Q: What does r2SCAN+rVV10 give for NiAs-type LaI (face: (0 0 1))?
A: The contribution of {0001} to the surface area of the equilibrium crystal shape (ECS) is 12 %.